| Formula | Space group | Method | Monte Carlo electron mobility along the field at 600 K [cm²/Vs] | Average electron energy at 100 kV/cm and 600 K [eV] | Transient electron drift velocity averaged over the initial 50 nm at 100 kV/cm and 600 K [10⁷ cm/s] | Electron drift velocity at 100 kV/cm and 600 K [10⁷ cm/s] |
|---|---|---|---|---|---|---|
| sulvanite Cu3NbS4 | P-43m, cubic | ensemble Monte Carlo (on r2SCAN's valleys corrected by HSE06) | 23 | 0.105 | 0.18 | 0.18 |